Computed values

When Ir3Co5 in Pmm2, no. 25 is calculated with PBEsol+DMFT, the electronic heat capacity coefficient γ is 75.792 mJ/(mol K²). When PdCuO2 in R-3m, no. 166 is calculated with PBEsol+DMFT, the electronic heat capacity coefficient γ is 17.496 mJ/(mol K²). We ran PBEsol+DMFT on La2Zn3NiAl2 in P3m1 and found that its electronic heat capacity coefficient γ is 15.720 mJ/(mol K²). We ran PBEsol+DMFT on CoNi2 in I4/mmm and found that its electronic heat capacity coefficient γ is 72.72 mJ/(mol K²). When Mn4Ni3Al in Immm, no. 71 is calculated with PBEsol+DMFT, the electronic heat capacity coefficient γ is 62.144 mJ/(mol K²). When Co5PdPt2 in R3m is calculated with PBEsol+DMFT, the electronic heat capacity coefficient γ is 148.32 mJ/(mol K²). When GdNi2P2 in I4/mmm, no. 139 (-0.8% uniaxial strain along [100]) is calculated with PBEsol+DMFT, the electronic heat capacity coefficient γ is 4.340 mJ/(mol K²). We ran PBEsol+DMFT on RhPt2Al2 in P-3m1, no. 164 and found that its electronic heat capacity coefficient γ is 2.690 mJ/(mol K²). We ran PBEsol+DMFT on the (11-20) surface of Ni2Cu2Al3 in R3m (5.4 Å film) (remark: doubtful: the k-mesh, or the interpolation on it, may be too coarse) and found that its electronic heat capacity coefficient γ is 9.555 mJ/(mol K²). We ran PBEsol+DMFT on Mo3VSe4Te4 in Pm, no. 6 and found that its electronic heat capacity coefficient γ is 13.10 mJ/(mol K²). We ran PBEsol+DMFT on NbPd in P4/mmm, no. 123 and found that its electronic heat capacity coefficient γ is 4.016 mJ/(mol K²). We ran PBEsol+DMFT on Cr3PtN in Pm-3m, no. 221 (remark: not the ground state) and found that its electronic heat capacity coefficient γ is 35.800 mJ/(mol K²).